Calculations on Ba2IrO4 (P2/m) with vdW-DF-cx (remark: another spin order may be lower) yield a magnetic moment per formula unit of 0.67 μB. With r²SCAN, we obtain for CuHfF2 (P-4) (remark: the magnetic order is undecided) a total magnetic moment of 0.02 μB per formula unit. With r2SCAN+rVV10, we obtain for Ga<sub>2</sub>O(CN<sub>2</sub>)<sub>2</sub> (Cmc2<sub>1</sub>, No. 36) a magnetic moment per formula unit of 0.00 μB. With optPBE-vdW, we obtain for KLa<sub>2</sub>FeO<sub>6</sub> (R-3, No. 148) (remark: another spin order may be lower) a total spin moment of 3.0 μB/formula unit. Calculations on Ba3AsBr3 (P2/m, No. 10) with r²SCAN yield a net moment per formula unit of 0.00 μB. Calculations on CaHgMo<sub>2</sub>O<sub>8</sub> (P-1, No. 2) with r2SCAN+rVV10 yield a magnetic moment of 0.00 μB per formula unit. Calculations on Gd2HfN2S2 (I4/mmm) with PBEsol (remark: another spin order may be lower) yield a total magnetic moment of 14.0 μB/formula unit. Calculations on LaZr4N4 (I4/m) with r²SCAN yield a total magnetization of 0.00 μB per formula unit.